Computed values

NaCoSe2 (P-3m1)
functional: DFT-r2SCAN
remark: without LO-TO splitting
highest optical phonon frequency at Γ: 276 1/cm

CaZn5 (P6/mmm)
functional: DFT-PBEsol
remark: without LO-TO splitting
highest optical phonon frequency at Γ: 240 1/cm